DFT results

We ran PBEsol on AgAuHg2Te2I2 (space group Pmc2_1) and found that its cell volume V is 521.0 Å³, its number of atoms in the cell is 16 and its volume per atom is 32.56 Å³.
We ran r2SCAN on CaMgAg5 (space group I-4m2) and found that its cell volume V is 276.8 Å³ and its number of formula units Z is 2.
When ThHfPt2 (space group P2_1/m) is calculated with r2SCAN, the unit cell volume is 172.1 Å³, the number of atoms in the cell is 8 and the volume per atom is 21.51 Å³.
When CoCu (space group R-3m) is calculated with MEAM (force field), the unit cell volume (hexagonal axes, Z = 3) is 69.65 Å³.
We ran vdW-DF on Zr3RuCd2 (space group P4/mmm) and found that its unit cell volume (Z = 1) is 126.6 Å³.
When Y6Pd2LiAg3 (space group I4mm) is calculated with HISS, the unit cell volume is 564.6 Å³ and the number of atoms in the cell is 24.
When RuCoSi (space group F-43m) is calculated with LDA, the volume of the conventional unit cell is 157.4 Å³ and the number of formula units Z is 4.
We ran r²SCAN+U on CsCoMn2O6 (space group P-31m) and found that its unit-cell volume is 149.0 Å³, its number of formula units Z is 1 and its volume per atom is 14.90 Å³.